Simulation summary

Compound; Space group; Theory; Result
LaF3; P63/mmc; r2SCAN; "conventional cell volume 109.4 Å³; number of atoms in the cell 8"
ScSi3; Cmcm; r2SCAN; "cell volume V 304.2 Å³; number of atoms in the cell 16; volume per atom 19.01 Å³"
IrTiGe; Pnma; r2SCAN; unit-cell volume (12 atoms) 182.8 Å³
CdSn2As2; R3m; r²SCAN+rVV10; "cell volume (hexagonal axes) 397.0 Å³; number of atoms in the cell 15"
HgCdSTe; R3m; PET-MAD-S 1.6+D3(BJ) (machine-learned potential); "cell volume (hexagonal axes) 357.4 Å³; number of formula units Z 3"
Al5Pt4Ta; P4/mmm; PET-OMat-S (machine-learned potential); "volume of the unit cell 151.4 Å³; number of formula units Z 1"
Cu2As2O7; Fdd2; r²SCAN+U+rVV10; "unit cell volume 1044 Å³; number of formula units Z 8"
B4PAsSb2; R3m; r2SCAN; "cell volume V (hexagonal axes) 368.6 Å³; number of formula units Z 3"
K2NiF4-type Ca2GeO4; -; MACE-MPA-0 (machine-learned potential); "volume of the conventional unit cell 169.8 Å³; number of formula units Z 2"
scotlandite (PbSO3); -; r2SCAN; unit cell volume (Z = 2) 147.4 Å³
CuAgMg; Imma; EAM (force field); "volume of the unit cell 209.7 Å³; number of formula units Z 4; volume per atom 17.48 Å³"
PbCdCs2Br6; Fm-3m; PBEsol; conventional cell volume (40 atoms) 1457 Å³
NbYO4; C2/m; PBEsol; "conventional cell volume (24 atoms) 362.5 Å³; volume per atom 15.10 Å³"
VTi3C3N; Pm-3m; r2SCAN; "volume of the unit cell 76.96 Å³; number of atoms in the cell 8"
NiFe2K; Cmcm; r2SCAN; "cell volume V 390.1 Å³; number of atoms in the cell 16"
Rb2AsF5; I4mm; r2SCAN; unit-cell volume (16 atoms) 307.8 Å³
NiTc6Mo; P-6m2; r2SCAN; unit cell volume (8 atoms) 111.7 Å³
W2VTaO11; R3m; PBE+D3(BJ); volume of the unit cell (hexagonal axes, 45 atoms) 675.5 Å³
half-Heusler NbRuSb; F-43m; PET-OMat-S+D3(BJ) (machine-learned potential); conventional cell volume (12 atoms) 230.8 Å³
K2AgPtO4; Cmmm; r2SCAN; cell volume (Z = 2) 233.9 Å³
VB; Pnma; HSE06; "unit cell volume 70.67 Å³; number of formula units Z 4"
IrMoVTi; F-43m; rMS-RPBEl; "volume of the unit cell 231.1 Å³; number of atoms in the cell 16"
HfCu2MgTe4; I-42m; PBEsol; "unit cell volume 464.9 Å³; number of formula units Z 2"
Ag2CaGeF8; Cmmm; PET-MAD-S 1.6 (machine-learned potential); "conventional cell volume (Z = 2) 375.2 Å³; volume per atom 15.63 Å³"